First-principles data

r²SCAN on a learned potential's paths run on zinc-blende ZnSe (F-43m), Zn_i migration, ion charge: 2, path: the easiest finished: migration barrier = 0.53 eV
HSE06 hybrid DFT run on La18.18Hf18.18O63.64 glass (at.%), In-on-Hf substitution, mean value for the sites sampled (remark: this method missed its lab check; a learned potential made the glass; only 1 of 6 sites gave a value) finished: vertical level above valence band (charge -1 to 0) = -0.06 eV, vertical level below conduction band (charge -1 to 0) = 5.46 eV